- TaS [P-6m2, hexagonal], temperature: 300: self-consistent phonons (a learned potential corrected by r2SCAN, on DFT's structure as the potential relaxed it when warm) minimum static SCPH frequency in the supercell at 300 K with a machine-learned potential corrected to r2SCAN 46 cm⁻¹, static ω of the softest cell-doubling phonon (T = 300 K, SCPH, r²SCAN-corrected ML potential) 87 cm⁻¹, static SCPH frequency of the lowest zone-center optical mode at 300 K using an r2SCAN-corrected MLIP 322 cm⁻¹, degree of anharmonicity at 300 K with zero-point vibrations included (SCPH, ML potential corrected to r2SCAN) 0.21, SCPH atomic volume at 300 K using an r2SCAN-corrected potential 15.49 A^3/atom, vibrational free energy F_vib at T = 300 K (SCPH, r²SCAN-corrected ML potential) -2.5 meV/atom